First-principles data

At the B3LYP level, ordered Ga0.5Al0.5P [P-4m2] shows a unit-cell volume of 84.28 Å³, a number of atoms in the cell of 4 and a volume per atom of 21.07 Å³.

At the GGA-PBEsol level, Ru3Pt [Pmm2] shows a conventional cell volume of 54.90 Å³, a number of formula units Z of 1 and a volume per atom of 13.72 Å³.